Computed values

Calculations on HfSi on SiGe(001) with r2SCAN with HSE06 band edges yield an Ec − EF at the interface of 0.62 eV and an EF − Ev at the interface of 0.42 eV. Calculations on ScSi on GaAs(110) with r2SCAN with HSE06 band edges (remark: this method failed a lab check: a barrier's change between two contacts on one III–V crystal; this method failed a lab check: a barrier's change between two nitrides or other such compounds on Si or Ge) yield an Ec − EF at the interface of 0.48 eV and an EF − Ev at the interface of 0.74 eV.